DFT results

Li3N(10-10) (P6/mmm) deposited on InSe(0001) (P-6m2) | r²SCAN+rVV10 | interface separation energy 0.388 J/m² | shortest distance across the interface 2.55 Å | dipole-induced potential shift at the interface -1.57 eV
I4/mmm In(101) on Fm-3m Ca(111) | r²SCAN+rVV10 | interface separation energy 1.54 J/m² | shortest distance across the interface 3.11 Å | work function difference (film minus the substrate) 0.804 eV
ScB12(111) (Fm-3m) deposited on TiGe2(010) (Fddd) | r²SCAN+rVV10 | interface separation energy 3.44 J/m² | shortest distance across the interface 2.16 Å | work function difference (film minus the substrate) 1.17 eV
WC(10-11) (P-6m2) deposited on LiZn(111) (Fd-3m) | r²SCAN+rVV10 | interface separation energy 2.62 J/m² | shortest distance across the interface 2.06 Å | work function difference (film minus the substrate) 1.27 eV
Ga2O3(100) (β-gallia structure) with a Sb(0001) overlayer | r²SCAN+rVV10 (remark: this method failed a lab check: a work of adhesion's change between two substrates) | work of interfacial separation per unit area 0.320 J/m² | work of adhesion W_ad (at most 2γ_metal) 0.320 J/m² | angle of contact 86.3 deg
Hf(0001) (P63/mmc) deposited on Sc2O2S(0001) (P63/mmc) | r²SCAN+rVV10 (remark: this method failed a lab check: work of separation) | interface separation energy 1.79 J/m²
CuAl(11-2) (C2/m) deposited on LaNi2(110) (Fd-3m) | r²SCAN+rVV10 | interface separation energy 3.04 J/m² | shortest distance across the interface 2.27 Å | work function difference (film minus the substrate) 1.61 eV
TaN(11-20) (P-6m2) deposited on TaO2(100) (P42/mnm) | r²SCAN+rVV10 | interface separation energy 4.98 J/m² | shortest distance across the interface 2.11 Å | work function difference (film minus the substrate) 0.29 eV